Calculated properties

At the G₀W₀@r2SCAN, with the vacuum from r2SCAN level, the (211) surface of BaSrTi2O6 (Fm-3m) (remark: the crystal distorts in a learned potential) shows a G0W0 ionization potential of the most stable surface of 6.99 eV and an EA (G0W0, most stable surface) of 3.57 eV.
At the band alignment in G0W0 (on r2SCAN's bands) level, the (101) surface of strontianite (SrCO3) (Pnma) (remark: about 0.5 eV more on a face of like energy) shows a G0W0 ionization potential of the most stable surface of 7.89 eV and an EA (G0W0, most stable surface) of -0.31 eV.